Ga1 Sb1, H interstitial | HSE06 hybrid DFT (remark: the host may rearrange around H_i(-1)) | metastable (0/−) level relative to the valence band maximum: 0.17 eV | metastable (0/−) level's depth below the conduction band minimum: 0.59 eV
Hf1 O4 Zr1 (Pc), defect pair of a native O interstitial and a native O interstitial, chemically ordered alloy | HSE06 hybrid DFT (remark: O_i–O_i(-4) may not be converged) | metastable (3−/4−) level relative to the valence band maximum: 1.68 eV | metastable (3−/4−) level's depth below the conduction band minimum: 3.91 eV
wurtzite ZnO (P63mc), Li on Zn's site next to N on O's site | HSE06 hybrid DFT (remark: the host may rearrange around Li_Zn–N_O(+4)) | metastable (4+/3+) level relative to the valence band maximum: 0.49 eV | metastable (4+/3+) level's depth below the conduction band minimum: 2.04 eV
zinc-blende GaAs (F-43m), Cu on Ga's site next to a vacancy of As | HSE06 hybrid DFT (remark: the host may rearrange around Cu_Ga–v_As(-3)) | metastable (2−/3−) level relative to the valence band maximum: 1.29 eV | metastable (2−/3−) level's depth below the conduction band minimum: 0.06 eV